Simulation summary

With r²SCAN, we obtain for Sn5S2SeTe2 in C2/m a mean distance from the Sn site to its 6 nearest neighbours of 3.046 Å.